Compound	Symmetry	System	Theory	Remark	Result	expt.
tetragonal LaCu2Si2	I4/mmm	-	DFT-r2SCAN	-	phonon-limited resistivity at 300 K 13.0 μΩ cm	-
tetragonal GeSi3	P-4m2	electrons in the conduction band	r²SCAN with spin–orbit coupling	The undoped crystal's own electrons and holes change the coefficient by 10 μV/K or more up to 10¹⁸ per cm³ at 600 K and up to 10¹⁹ at 900 K, and the second set's often at heavier doping and lower temperature too. Those values hang on the gap, and on giving electrons and holes the same relaxation time. r2SCAN usually makes a gap too narrow. HSE06 gives these bands a gap of 0.89 eV	highest power factor over relaxation time (with a coefficient of at least 100 microvolt per K, 300 K) 4.5 ×10¹⁰ W/(m K² s); highest power factor over relaxation time (with a coefficient of at least 100 microvolt per K, 600 K) 29 ×10¹⁰ W/(m K² s)	-
CaLu2S4	Pnma	-	DFT-r2SCAN	-	energy above hull 0.0 meV/atom; cohesive energy 5.60 eV/atom; density 5.45 g/cm³	density = 5.41 g/cm³ (orthorhombic)
Mg3TiTa3N8	R-3m	-	DFT-r2SCAN	-	shear modulus 145 GPa; Young's modulus 352 GPa; Poisson ratio 0.21; density 7.88 g/cm³; hydrostatic bulk modulus 199 GPa; universal anisotropy index 0.58	-